Computed values

| crystal | symmetry | theory | theoretical density [g/cm3] | E_coh [eV atom⁻¹] | D(E_F) [per eV per atom] |
|---|---|---|---|---|---|
| ScPd2Hg | #225 | DFT (r2SCAN) | 10.97 | 3.86 | 0.58 |